Calculated properties

| Compound | Space group | Method | Result |
|---|---|---|---|
| KGeTaO5 | No. 15 | r2SCAN meta-GGA | unit cell volume 439.0 Å³; number of formula units Z 4 |
| gamma-InSe | - | rev-vdW-DF2 | unit cell volume (hexagonal axes) 358.4 Å³; number of formula units Z 6; volume per atom 29.86 Å³ |
| Sr4ZrN4 | No. 2 | r2SCAN meta-GGA | cell volume V (Z = 2) 355.5 Å³ |
| HfTiBi4 | No. 97 | r²SCAN+rVV10 | cell volume V (12 atoms) 299.0 Å³ |
| PbHgTe2 | No. 166 | r2SCAN meta-GGA | volume of the conventional unit cell (hexagonal axes) 377.1 Å³; number of atoms in the cell 12; volume per atom 31.43 Å³ |
| BiSc(BO3)2 | No. 148 | r2SCAN meta-GGA | unit cell volume (hexagonal axes) 342.0 Å³; number of atoms in the cell 30 |
| Pb4Te3Se | No. 215 | PET-OMat-S+D3(BJ) (machine-learned potential) | volume of the conventional unit cell 364.9 Å³; number of atoms in the cell 8; volume per atom 45.61 Å³ |
| Rb3Ta3W13S32 | No. 174 | r²SCAN+rVV10 | cell volume 1226 Å³; number of formula units Z 1; volume per atom 24.03 Å³ |
| beta-MgCl2 | - | DFT-LDA | cell volume 62.87 Å³; number of atoms in the cell 3 |
| Pt3B | No. 62 | DFT (PBEsol) | conventional cell volume (Z = 4) 207.7 Å³ |
| TlSc3(BO3)4 | No. 155 | r²SCAN+rVV10 | unit cell volume (hexagonal axes, 60 atoms) 642.0 Å³; volume per atom 10.70 Å³ |
| Cs2YSe6 | R-3 | r²SCAN+rVV10 | unit cell volume (hexagonal axes, 27 atoms) 852.9 Å³; volume per atom 31.59 Å³ |
| HfTi2Fe3Al6 | No. 44 | AM05 | cell volume 326.9 Å³; number of atoms in the cell 24 |
| TiCo2Cu | No. 156 | MACE-MPA-0 (machine-learned potential) | unit cell volume (4 atoms) 51.16 Å³; volume per atom 12.79 Å³ |
| Zn2Cd2SSe2Te | Cm | Stillinger-Weber (force field) | unit-cell volume (16 atoms) 410.7 Å³; volume per atom 25.67 Å³ |
| As3NbO7 | C2221 | DFT (PBEsol) | unit cell volume (44 atoms) 567.7 Å³ |